DFT results

PdNi2AuIn6 (space group Pm, no. 6) / DFT (PBEsol) / unit cell volume (10 atoms) 190.5 Å³
CaPbZrHfO6 (space group I-4, no. 82) / MACE-MPA-0+D3(BJ) (machine-learned potential) / unit cell volume (Z = 2) 272.5 Å³
SrNbO3 (space group Pnma, no. 62) / MACE-MPA-0 (machine-learned potential) / unit cell volume (Z = 4) 268.7 Å³
Sr5CaNb36O96 (space group C2, no. 5) / r2SCAN meta-GGA / unit cell volume 3563 Å³ / number of atoms in the cell 276
V3B2 (space group P4/mbm) / HISS / unit cell volume (10 atoms) 94.94 Å³ / volume per atom 9.494 Å³
KVO(SO4)2 (space group P2_12_12_1, no. 19) / r2SCAN meta-GGA / unit cell volume 713.4 Å³ / number of atoms in the cell 52
CuLi2IrH6 (space group P-3m1, no. 164) / r2SCAN meta-GGA / unit cell volume (10 atoms) 96.16 Å³
CdAl4 (space group R-3m, no. 166) / SevenNet-0 (machine-learned potential) / unit cell volume (hexagonal axes) 269.1 Å³ / number of formula units Z 3
BeNaAgSiSe4 (space group I-4) / HSE06 hybrid DFT / unit cell volume (Z = 2) 368.9 Å³
NbMo2O6 (space group P4_2/mnm, no. 136) / DFT (PBEsol) / unit cell volume (Z = 2) 201.4 Å³
In4P2AsSb (space group P3m1, no. 156) / r2SCAN meta-GGA / unit cell volume 229.5 Å³ / number of formula units Z 1
InAl2GaP3Sb (space group Pm, no. 6) / r2SCAN meta-GGA / unit cell volume 190.0 Å³ / number of formula units Z 1
Al5P2As2Sb (space group Imm2) / r2SCAN meta-GGA / unit cell volume (20 atoms) 461.4 Å³ / volume per atom 23.07 Å³
GeSb2Te4 (space group I-4m2) / DFT (PBEsol) / unit cell volume 434.1 Å³ / number of formula units Z 2
V2Mn3CoGe2 (space group R3m) / MACE-MPA-0 (machine-learned potential) / unit cell volume (hexagonal axes, Z = 3) 285.9 Å³
HfPtNiCu (space group Pmmm, no. 47) / r2SCAN meta-GGA / unit cell volume 57.48 Å³ / number of formula units Z 1 / volume per atom 14.37 Å³
LiSrBO3 (space group P2_1/c, no. 14) / r2SCAN meta-GGA / unit cell volume 281.3 Å³ / number of formula units Z 4
CsKNaP (space group P-3m1) / DFT (PBEsol) / unit cell volume (8 atoms) 270.8 Å³
V4NiZn (space group P4/mmm) / r2SCAN meta-GGA / unit cell volume 76.57 Å³ / number of formula units Z 1
BaSnHf2O6 (space group P4/mmm) / DFT (PBEsol) / unit cell volume (10 atoms) 140.4 Å³ / volume per atom 14.04 Å³
Pb3Sn2SeTe4 (space group Imm2, no. 44) / DFT (PBEsol) / unit cell volume (Z = 2) 629.4 Å³
C2HgN2Te2 (space group C2/m, no. 12) / HSE06+D3 / unit cell volume (14 atoms) 377.4 Å³
HfZrN2 (space group P-6m2, no. 187) / DFT (PBEsol) / unit cell volume (4 atoms) 46.35 Å³
Ga3P2As (space group P3m1, no. 156) / DFT (PBEsol) / unit cell volume (6 atoms) 125.5 Å³
AlGaP2 (space group P-4m2, no. 115) / DFT (PBE) / unit cell volume (4 atoms) 83.46 Å³
zinc-blende GaP (space group F-43m) / DFT (PBE) / unit cell volume (8 atoms) 168.4 Å³ / volume per atom 21.04 Å³
Ti5Rh (space group C2/m, no. 12) / MACE-MPA-0 (machine-learned potential) / unit cell volume (Z = 2) 195.8 Å³
Sn6SSe4Te (space group P3m1, no. 156) / PET-OMat-S (machine-learned potential) / unit cell volume 339.7 Å³ / number of formula units Z 1
NbPtCuNi3 (space group R3m, no. 160) / DFT (PBEsol) / unit cell volume (hexagonal axes) 218.7 Å³ / number of atoms in the cell 18 / volume per atom 12.15 Å³
GaIn4N5 (space group I-4m2, no. 119) / revPBE0 / unit cell volume 294.8 Å³ / number of formula units Z 2
Ga4As3P (space group P-43m, no. 215) / r2SCAN+rVV10 / unit cell volume 174.9 Å³ / number of atoms in the cell 8
LiAlO2 (space group P6_3mc, no. 186) / r2SCAN meta-GGA / unit cell volume 64.80 Å³ / number of formula units Z 2 / volume per atom 8.100 Å³